Calculated properties

Q: What does r2SCAN+rVV10 give for SeO2 (space group P41)?
A: The total spin moment is 0.00 μB per formula unit.

Q: What does r2SCAN+rVV10 give for orthorhombic BaPuO₃ (remark: the magnetic order is undecided)?
A: The net magnetic moment is 0.00 μB per formula unit.